## Cr2MoC [Cmcm, #63]
r2SCAN results
C44: 146 GPa
C55: 211 GPa
C66: 200 GPa

## SrLaAl3O7 [Cmm2]
r2SCAN results
ε_inf: 3.10
ionic dielectric constant: 7.13
index of refraction: 1.76
birefringence magnitude: 0.037
sub-bandgap reflectance: 0.076
αel: 16.0 Å³ per formula unit

## SnSc3N2 [P6_3/mmc, #194]
r2SCAN results
net magnetic moment μ: 0.00 μB/atom

## AlIrFeZr [F-43m, #216], at 300 K
r2SCAN results
cubic force at classical thermal amplitudes (% of harmonic): 10
four-phonon share of heat-carrying phonon scattering in per cent: 2
percentage of lattice thermal conductivity from wave-like tunnelling: 1

## V2SiO5 [Fddd], at 600 K
r2SCAN+U results
κL along a: 8.2 W/m-K
κL along b: 7.8 W/m-K
lattice thermal conductivity along the c axis: 3.5 W/m-K

## SnCoZr [P-62m, #189], (11-21) facet
r2SCAN results
remark: on the ZrCo side of (11−21), next to Co and Zr
EFS(NH3 dissociation, adjacent fragments, r²SCAN): -1.95 eV

## RhSi3As2 [P1, #1], Fe(Rh) defect (site 2 of 2), 1 in 6
r2SCAN+rVV10 results
remark: doubtful: it includes the strain energy of another functional's geometry
substitutional energy: 2.06 eV

## La6Mg23Ge [Fm-3m]
r2SCAN results
average Bader volume per La atom: 29.3 Å³
average Bader volume per Mg atom: 25.1 Å³
average Bader volume per Ge atom: 35.6 Å³

## La4GeTe3 [I4/mmm, #139]
r2SCAN+rVV10 results
Im ε_inter at ħω = 3 eV: 5.7
Im ε_inter at ħω = 5 eV: 10

## PbBi2NpO8 [Cmmm]
r2SCAN results
DOS at EF with SOC: 0.28 per eV per atom

## witherite (BaCO3) [Pnma, #62], Ba(i) defect
r2SCAN with HSE06 band edges results
remark: further charges may be stable
unpaired-electron count n_unp at a net charge of +2: 0.00
unpaired-electron count n_unp at a net charge of +1: 1

## Zn2SnSe4 [I-42m]
r2SCAN+rVV10 and r2SCAN results
dimensionless Fröhlich coupling strength for electrons: 0.382
electron polaron stabilization energy: 10 meV
electron polaron effective mass: 0.19 m₀
dimensionless Fröhlich hole–phonon coupling constant: 0.768
polaron binding energy for holes: 21 meV
mean longitudinal optical phonon energy: 27 meV